With DFT (r2SCAN), we obtain for tetragonal Fe-Co-Al compound Fe3Co4Al (space group P4/mmm) a cell volume of 91.52 Å³ and a number of atoms in the cell of 8.

Calculations on monoclinic lanthanum gadolinium oxide La2Gd4O9 (space group C2/m) with DFT (r2SCAN) yield a cell volume (Z = 2) of 447.9 Å³.

Calculations on trigonal potassium silver titanium bromide KAgTiBr6 (space group P-31c) with r2SCAN+rVV10 yield a cell volume (18 atoms) of 568.4 Å³ and a volume per atom of 31.58 Å³.

With r2SCAN+rVV10, we obtain for tetragonal barium copper nitride Ba2CuN2 (space group I4/mmm) a cell volume of 211.7 Å³, a number of atoms in the cell of 10 and a volume per atom of 21.17 Å³.

With SCAN+rVV10, we obtain for monoclinic Al2 As3 In2 Sb1 (space group Cm) a cell volume of 426.8 Å³ and a number of formula units Z of 2.

With DFT (LDA), we obtain for hexagonal BN (boron nitride) (space group P63/mmc) a cell volume (4 atoms) of 34.53 Å³ and a volume per atom of 8.633 Å³.

With r2SCANh, we obtain for cubic La32 N31 P1 (space group Pm-3m) a cell volume (64 atoms) of 1210 Å³.

With EAM (force field), we obtain for Fe6Pt5Ni (space group Immm) a cell volume (24 atoms) of 299.7 Å³.